At the r²SCAN+rVV10 level, CsMgInCl₆ [P312, no. 149] shows a nearest-neighbour Mg–Cl distance of 2.50 Å, a nearest-neighbour In–Cl distance of 2.53 Å and a nearest-neighbour Cs–Cl distance of 3.43 Å.
According to r²SCAN+rVV10, C₈H₂₀N₆NiS₂ [P1̄, no. 2] has an elastic stiffness constant C45 of -1.2 GPa, an elastic stiffness constant C46 of -2.4 GPa and an elastic stiffness constant C56 of 0.6 GPa.
At the r2SCAN meta-GGA level, AuGaSe₂ [P4₂/m, no. 84] shows an a of 6.203 Å, a lattice constant c of 6.406 Å, a ρ of 5.722 g/cc and a mean nearest-neighbour distance of 2.432 Å.
At the r²SCAN, from the optical spectrum level, Dy₆Ni₂Si [Immm, no. 71] shows a plasma frequency of the Drude term of 2.08 eV.
According to r2SCAN meta-GGA, Ca9Mn2N8 [Cm] has an inverse volume compressibility of 54.3 GPa.
According to r2SCAN meta-GGA, Ca₂Au₂Al [C2/m, no. 12] has a g(EF) of 0.63 per eV per atom.
At the r2SCAN meta-GGA level, neutral O at an interstitial site in GaB₂P₃ [Cm, no. 8] (24-site supercell) shows a displacement d_max of the most displaced host atom of 0.418 Å.
At the MACE-MPA-0 (machine-learned potential) level, Al [P6/mmm, no. 191] shows a frequency of the lowest Γ-point optical mode (negative values denote imaginary frequencies) of -66.59 cm-1.
At the r²SCAN+U+rVV10 level, Ag₅CuBr₁₂ [P1̄, no. 2] shows a nearest-neighbour Cu–Br distance of 2.42 Å and a nearest-neighbour Ag–Br distance of 2.58 Å.
At the HSE06 hybrid DFT level, the (11-1) surface of SrV(AsO4)2 [C2/m] (ending in O over Sr, from the bulk band edges) shows a CBM depth below vacuum of 3.96 eV.
According to r2SCAN meta-GGA, cubic PbZrO3 [Pm-3m] has a conduction-band effective mass of 0.30 mₑ.
At the HSE06 hybrid DFT level, an O monovacancy in orthorhombic perovskite BaTiO₃ (4e site (0.5, 0.24, 0.27)) (remark: further charges may be stable; By its imaginary polar vibration the perfect crystal would distort at 0 K, and these numbers are for the undistorted form) shows a no-phonon line energy for hole trapping by the defect in charge state +1 of 3.34 eV, a Franck–Condon relaxation energy on hole trapping by the +1 charge state of 1.03 eV, an average vibrational quantum for hole capture by a center of charge +1 of 70 meV, a lower-bound estimate of the Huang–Rhys parameter S for hole trapping in charge state +1 of 14.7, a classical activation energy for non-radiative capture of a hole by the defect with charge +1 of 1.30 eV and a luminescence peak if a centre of charge +1 captures a hole radiatively of 2.31 eV.
According to HSE06 hybrid DFT, Ga2Sc3N5 [I4/mmm] (on the lattice of Ga2Al3N5) has a computed Eg of 0.96 eV.
At the r2SCAN meta-GGA level, CaIrO₃ [P6₃22, no. 182] shows a Drude plasma frequency of 2.72 eV, an rms band velocity at the Fermi level of 2.99 ×10⁵ m/s, a bulk resistivity × electron mean free path of 25.1 ×10⁻¹⁶ Ω m², a min. plasma freq. of 0.57 eV, a largest intraband plasma frequency of 4.64 eV and a ρλ along the most favorable axis of 9.33 ×10⁻¹⁶ Ω m².
At the r²SCAN+rVV10 level, C6H9IO4 [P212121] shows a ΔE_hull of 263 meV/atom, a cohesive energy of 4.41 eV/atom, a ρ of 2.45 g/cc and a formation energy per atom including spin-orbit coupling of -0.405 eV/atom.
At the r²SCAN+U level, FeGeMoO₆ [P4₂nm, no. 102] shows a phonon contribution to the Helmholtz free energy (T = 50 K) of 75 meV/atom, a phonon contribution to the Helmholtz free energy (T = 100 K) of 74 meV/atom, a phonon contribution to the Helmholtz free energy (T = 200 K) of 68 meV/atom, a phonon contribution to the Helmholtz free energy (T = 298 K) of 55 meV/atom, a phonon contribution to the Helmholtz free energy (T = 600 K) of -19 meV/atom and a phonon contribution to the Helmholtz free energy (T = 1000 K) of -171 meV/atom.
At the r²SCAN+rVV10 level, cubic Au (100) on an orthorhombic ZrGe (001) substrate shows a work of separation of 2.44 J/m^2, a minimum interfacial distance of 2.54 Å and a Φ(Au) − Φ(ZrGe) of 1.36 eV.
According to r²SCAN with HSE06 band edges, a S monovacancy in AgGaGeS₄ [I4̄, no. 82] has a zero-phonon line energy E_ZPL for capture of an electron by the defect with charge +2 of 1.82 eV, a relaxation energy for electron capture in charge state +2 of 0.61 eV, a mean energy of the phonons coupled to electron capture by a center of charge +2 of 31 meV, a Huang–Rhys factor (lower bound) for electron capture in the +2 charge state of 19.9, a classical electron capture barrier ΔEb (initial charge +2) of 0.61 eV and an emission peak energy for radiative electron capture in charge state +2 of 1.22 eV.
At the r2SCAN meta-GGA level, Sc₅HfIn₄ [P4/mmm, no. 123] shows a formation energy per atom of -0.44 eV/atom.
At the r²SCAN+U level, KTl₂CeBr₆ [P2₁/c, no. 14] shows a ΔE_hull of 22 meV/atom and a ρ of 4.73 g/cc.
According to BLYP, Au substituting for Nb in Nb3Te4 [P63/m] (1 in 12) has a DOS within ~0.4 eV of EF of 0.468 states/eV per atom.
At the r2SCAN meta-GGA level, Ga substituting for Cd in stannite Cu2CdSiTe4 [I-42m] (1 in 4) shows a computed HOMO-LUMO gap of 0.000 eV.
According to r²SCAN+rVV10, PbEu₂SnTe₄ [P4/mmm, no. 123] has a volume of 34.0 Å^3/atom.
At the r2SCAN meta-GGA level, Ca2Yb(BO3)2 [C2/m] shows a computed Eg (with SOC) of 0.00 eV.
According to r2SCAN meta-GGA, Zn₄SSe₂Te [I4̄2m, no. 121] (-3% strain applied along the [001] axis) has a static relative permittivity of 9.7.
At the r2SCAN meta-GGA level, the (101) surface of ScNiRu [Imma] (ending in half a plane of Ni over Sc) shows a mean in-plane tensile surface stress of 2.8 N/m.
According to r2SCAN meta-GGA, EuRuO₄ [Pbcn, no. 60] has a net magnetization of 0.00 μB per atom.
At the MACE-MPA-0 (machine-learned potential) level, CsCl-type MnPd ((001)-plane biaxial strain: -1.2%) (remark: not the ground state) shows a frequency of the lowest Γ-point optical mode (negative values denote imaginary frequencies) of 182.3 cm-1.
According to r2SCAN meta-GGA, NaLiRuF₆ [C2/c, no. 15] has a hole effective mass at 6° from [101̄] of 29 mₑ and an effective hole mass parallel to b of 46 mₑ.
According to r2SCAN meta-GGA, FeCo₂Si₃ (011) [P2₁2₁2₁, no. 19] has a surface formation energy of 2.07 J/m^2.
At the r2SCAN meta-GGA level, Ba₄HfO₆ [R3̄c, no. 167] shows a mean net atomic charge of Ba from Bader analysis of 1.52 e, a mean net atomic charge of Hf from Bader analysis of 2.58 e and a mean net atomic charge of O from Bader analysis of -1.44 e.
According to DFT (PBEsol), H4MnO2Cl2 [C2/m] (+1.5% uniaxial strain along [001]) (remark: not the ground state; doubtful) has a harmonic average of the effective mass of holes over crystal directions of 1.822 mₑ.